| compound | symmetry | case | method | remark | result | measured |
|---|---|---|---|---|---|---|
| Ba$_{2}$CN$_{2}$F$_{2}$ | No. 164 | - | HSE06+BSE | - | E$_{b}$^exc of the direct-exciton ground state 1.296 eV; RI at 589 nm (incl. excitons) 1.726 | - |
| LiAgTeBr6 | R3 | - | HSE06+BSE | - | E$_{b}$^exc of the direct-exciton ground state 0.866 eV; energy of the lowest optically active exciton 2.377 eV | - |
| ScTlSe$_{2}$O$_{8}$ | No. 164 | - | HSE06+BSE | doubtful: the result may have an error that comes from the set-up or the analysis | E$_{b}$^exc of the direct-exciton ground state 1.696 eV; energy of the lowest optically active exciton 3.535 eV; E$_{onset}$ (α = 10 μm⁻¹) 4.346 eV | - |
| KCN$_{5}$O$_{2}$ | No. 9 | -1.5% biaxial strain in the (001) plane | HSE06+BSE | - | E$_{b}$^exc of the direct-exciton ground state 3.748 eV; energy of the lowest optically active exciton 2.865 eV | - |
| ecandrewsite (zinc metatitanate) | - | - | HSE06+BSE | - | E$_{b}$^exc of the direct-exciton ground state 0.536 eV; energy of the lowest optically active exciton 4.267 eV; RI at 589 nm (incl. excitons) 2.329 | - |
| zircon-type yttrium orthovanadate | - | - | HSE06+BSE | - | E$_{b}$^exc of the direct-exciton ground state 1.082 eV; energy of the lowest optically active exciton 3.916 eV; RI at 589 nm (incl. excitons) 2.119 | refractive index 1.98 (zircon type, at 589 nm, synthetic) |
| cristobalite-type aluminum phosphate | No. 82 | +2.25% uniaxial strain along [100] | HSE06+BSE | - | E$_{b}$^exc of the direct-exciton ground state 1.567 eV; RI at 589 nm (incl. excitons) 1.539 | unstrained AlPO4 (berlinite, P3121): refractive index 1.524 (mean of ordinary and extraordinary indices, wavelength not clearly stated) |
| SrAl2Ge2O8 | P-3 | - | HSE06+BSE | - | E$_{b}$^exc of the direct-exciton ground state 0.940 eV; energy of the lowest optically active exciton 4.910 eV; RI at 589 nm (incl. excitons) 1.701 | - |